Calculated properties

R32 Ni3S2(01-12) on Fd-3m ZnAl2O4(110), fit 2 by r2SCAN+rVV10 with HSE06 band edges (remark: this method failed a lab check: a barrier's change between two metals on one substrate) => E_c − E_F at the interface 2.20 eV, E_F − E_v at the interface 3.84 eV
Ti on BeTe(110) by r2SCAN with HSE06 band edges (remark: this method failed a lab check: a barrier's change between two contacts on one III–V crystal; this method failed a lab check: a barrier's change between two nitrides or other such compounds on Si or Ge) => E_c − E_F at the interface 1.36 eV, E_F − E_v at the interface 1.05 eV
InGaP2(001) contacted by RhGe by r2SCAN with HSE06 band edges (remark: this method failed a lab check: a barrier's change between two contacts on one III–V crystal; this method failed a lab check: a barrier's change between two nitrides or other such compounds on Si or Ge) => E_c − E_F at the interface 0.90 eV, E_F − E_v at the interface 0.83 eV
a-B0.7Sc0.3O0.91N0.39 in contact with GaN by r2SCAN with hybrid band edges (remark: a learned potential made the glass; this method failed a lab check: barrier for electrons) => conduction-edge offset (B0.7Sc0.3O0.91N0.39 relative to GaN) 2.892 eV
hexagonal WC(11-20) on top of orthorhombic Ag3PS4(010) by r2SCAN+rVV10 with HSE06 band edges (remark: this method failed a lab check: a barrier's change between two metals on one substrate) => E_c − E_F at the interface 1.70 eV, E_F − E_v at the interface 0.592 eV
monolayer α-In2Se3 (tetrahedral In down) on VSe2 by r2SCAN+rVV10 with HSE06 band edges (remark: this method failed a lab check: a barrier's change between two contacts, against spectra) => E_c − E_F at the interface 1.146 eV, E_F − E_v at the interface 0.392 eV
orthorhombic TiSi(210) on top of cubic BAs(110) by r2SCAN+rVV10 with HSE06 band edges (remark: this method failed a lab check: a barrier's change between two metals on one substrate) => E_c − E_F at the interface 1.17 eV, E_F − E_v at the interface 0.58 eV
α-V3S(110) on top of orthorhombic BaMgF4(010) by r2SCAN+rVV10 with HSE06 band edges (remark: this method failed a lab check: a barrier's change between two metals on one substrate) => E_c − E_F at the interface 2.05 eV, E_F − E_v at the interface 7.42 eV
Cr(110) on top of PbWO4(101) by r2SCAN+rVV10 with HSE06 band edges => E_c − E_F at the interface 1.28 eV
trigonal SiTe2(0001) on top of tetragonal CdSnP2(101) by r2SCAN+rVV10 with HSE06 band edges (remark: this method failed a lab check: a barrier's change between two metals on one substrate) => E_c − E_F at the interface 0.894 eV, E_F − E_v at the interface 0.305 eV
Td-TaIrTe4(001) on top of rock-salt KF(100) by r2SCAN+rVV10 with HSE06 band edges (remark: this method failed a lab check: a barrier's change between two metals on one substrate) => E_c − E_F at the interface 5.03 eV, E_F − E_v at the interface 3.37 eV
AlN(0001) contacted by PtCoO2 by r2SCAN with HSE06 band edges (remark: this method failed its lab check) => E_c − E_F at the interface 3.28 eV, E_F − E_v at the interface 2.33 eV
Ge(111) contacted by ZrRu2 by r2SCAN with HSE06 band edges (remark: this method failed its lab check) => E_c − E_F at the interface 0.64 eV, E_F − E_v at the interface 0.02 eV
(010)-oriented HfSi2 contact on (001)-oriented silicon, with carbon substituted for silicon at the interface, areal density 1.69 × 10¹⁴ cm⁻² by DFT-r2SCAN (remark: another sort of site lies lower; a lone dopant may differ; an idealized interface; this method failed its lab check) => electron barrier height 0.27 eV, Schottky barrier height for holes 0.51 eV
cubic TaN(100) on top of orthorhombic PtGeSe(010) by r2SCAN+rVV10 with HSE06 band edges (remark: this method failed a lab check: a barrier's change between two metals on one substrate) => E_c − E_F at the interface 0.44 eV, E_F − E_v at the interface 0.46 eV
Sn in place of Si at the interface of MoSi2(110) on Si(001), 1.12×10¹⁴ per cm² by DFT-r2SCAN (remark: an idealized interface; this method failed its lab check) => electron barrier height 0.57 eV, Schottky barrier height for holes 0.21 eV
Ru(0001) on SnO2-ended BaSnO3(001) (cubic perovskite structure) by r2SCAN+rVV10 with HSE06 band edges => E_c − E_F at the interface -0.113 eV
Ge(001) contacted by ScSb by r2SCAN with HSE06 band edges (remark: this method failed its lab check) => E_c − E_F at the interface -0.09 eV, E_F − E_v at the interface 0.74 eV
ScIr2 on β-Ga2O3(001) by r2SCAN with HSE06 band edges (remark: this method failed its lab check) => E_c − E_F at the interface 0.33 eV, E_F − E_v at the interface 3.86 eV
3C-SiC(110) contacted by TiSi2 by r2SCAN with HSE06 band edges (remark: this method failed its lab check) => E_c − E_F at the interface 0.54 eV, E_F − E_v at the interface 1.68 eV
cubic Fe(100) on top of half-Heusler YNiSb(100) by r2SCAN+rVV10 with HSE06 band edges (remark: this method failed a lab check: a barrier's change between two metals on one substrate) => E_c − E_F at the interface 0.18 eV, E_F − E_v at the interface 0.22 eV
pyrite-type PdAs2(100) on top of orthorhombic AlO2H(100) by r2SCAN+rVV10 with HSE06 band edges (remark: this method failed a lab check: a barrier's change between two metals on one substrate) => E_c − E_F at the interface 4.77 eV, E_F − E_v at the interface 3.08 eV
CdSe(10-10) contacted by TaIr by r2SCAN with HSE06 band edges (remark: this method failed its lab check) => E_c − E_F at the interface -0.09 eV, E_F − E_v at the interface 1.51 eV
Pt in place of Ti at the interface of TiN(001) on Si(001), 1.35×10¹⁴ per cm² by DFT-r2SCAN (remark: an idealized interface; this method failed its lab check) => electron barrier height 0.68 eV, Schottky barrier height for holes 0.10 eV